First-principles data

C20H8S2 (P21/c), at 4.5 GPa / r2SCAN+D3(BJ) / electron effective mass 2.62 m_e
GaInTe2 (Cm) / HSE06 / volume per atom 32.3 Å3/atom
Ca3Co2O7 (Cc) / r2SCAN+U / avg. Bader vol. (Ca) 11.3 Å³ / avg. Bader vol. (Co) 6.8 Å³ / avg. Bader vol. (O) 12.3 Å³
Pt2Si3Y2 (Cmcm) / r2SCAN / reflectivity at 450 nm 48 % / reflectivity at 550 nm 46 % / reflectivity at 633 nm 48 % / reflectivity at 650 nm 49 %
HLaS (P-6m2) / PBEsol / volume per atom 17.6 Å3/atom
HfNb5C4 (C2/m), (20-1) surface, ending in half a plane of Nb over Nb and 2 C / r2SCAN / displacement of surface niobium atoms away from the middle of the slab -0.26 Å
Nb5Pt2Ta (P-4m2) / r2SCAN / density of states at the Fermi energy 1.21 per eV per atom
ThCr2Si2-type TlCo2Se2 (I4/mmm) / r2SCAN / convex hull distance ΔE_hull 46 meV/atom / crystal binding energy relative to isolated atoms 3.59 eV/atom / theoretical density 7.61 g/cm^3 / heat of formation with spin-orbit effects included -0.243 eV/atom
Br2FrH (C2/c) / r2SCAN+rVV10 / enthalpy of formation -1.11 eV/atom
carbon (Fd-3m), substitutional Cu atom / DD-RSH-CAM / transition level ε(1-/2-) measured down from the CBM 1.39 eV
AlAuNb (I4mm), neutral Al vacancy, 27-atom cell, from the pure elements / HSE06 (remark: doubtful: it includes the strain energy of another functional's geometry) / ΔEf 1.94 eV
AuLaNi (C2/m) / r2SCAN / principal component of the electric field gradient at the lanthanum site -5.57 ×10²¹ V/m² / La quadrupolar asymmetry parameter ηQ 0.76 / magnitude of e²qQ/h at the La site 27.8 MHz / highest ν_NQR(La) 5.59 MHz / principal component of the electric field gradient at the nickel site -3.28 ×10²¹ V/m² / Ni quadrupolar asymmetry parameter ηQ 0.72
Au5Sr (R32) / r2SCAN / theoretical Eg^SOC 0.00 eV
Ga2In4SSe5 (P3m1) / TASK / electron effective mass 0.21 m_e
CaY2Te3 (P-3m1) / r2SCAN / average DOS within approximately ±0.4 eV of the Fermi level 0.388 states/eV per atom
Hf4ZnPN2 (P-6m2) / r2SCAN / avg. Bader vol. (Hf) 13.3 Å³ / avg. Bader vol. (Zn) 22.7 Å³ / avg. Bader vol. (P) 20.1 Å³ / avg. Bader vol. (N) 12.3 Å³